| formula | functional | remark | result |
|---|---|---|---|
| Pm-3n V3Sb(100) on I4/mcm Ba3SiO5(001) | r2SCAN+rVV10 | this method failed a lab check: work of separation | work of separation W_sep 1.67 J m⁻² |
| cubic Ge (111)/tetragonal Bi2O2Te (101) stack | r2SCAN+rVV10 | - | work of separation W_sep 1.01 J m⁻²; shortest nearest-neighbor distance across the interface 1.82 Å |
| Fm-3m NaF(100) on I41/amd ThSiO4(110) | r2SCAN+rVV10 | - | work of separation W_sep 0.658 J m⁻²; shortest nearest-neighbor distance across the interface 2.20 Å; interface dipole potential step ΔV -2.53 eV |
| Rh(001) on Zr-ended SrZrO3(010) (orthorhombic perovskite structure) | r2SCAN+rVV10 | this method failed a lab check: a work of adhesion's change between two substrates | work of separation W_sep 1.71 J m⁻²; work of adhesion (lesser of the work of separation and twice the metal surface energy) 1.71 J m⁻²; Young's contact angle 116 degrees |
| tetragonal AgTcO4 (001)/cubic SrTe (100) stack | r2SCAN+rVV10 | - | work of separation W_sep 0.633 J m⁻²; shortest nearest-neighbor distance across the interface 2.55 Å; interface dipole potential step ΔV 0.837 eV |
| cubic TiW (111) [bcc (111)]/trigonal CaZn2P2 (0001) stack | r2SCAN+rVV10 | this method failed a lab check: work of separation | work of separation W_sep 2.90 J m⁻² |
| P63/mmc Lu(0001) on C2/m Sc2Si2O7(110) | r2SCAN+rVV10 | this method failed a lab check: work of separation | work of separation W_sep 1.58 J m⁻² |
| tetragonal Nb3B2 (100)/perovskite Ti3AlC (100) stack, lattice match 2 | r2SCAN+rVV10 | - | work of separation W_sep 4.44 J m⁻²; shortest nearest-neighbor distance across the interface 1.56 Å; contact potential difference Φ(Nb3B2) − Φ(Ti3AlC) 0.0794 eV |
| I-42d CuGaS2(101) on C2/m In2Ge2O7(010) | r2SCAN+rVV10 | - | work of separation W_sep 0.837 J m⁻²; shortest nearest-neighbor distance across the interface 1.94 Å; interface dipole potential step ΔV 0.0365 eV |
| body-centered tetragonal In (101)/rhombohedral La4Ti3O12 (0001) stack | r2SCAN+rVV10 | this method failed a lab check: work of separation | work of separation W_sep 0.622 J m⁻² |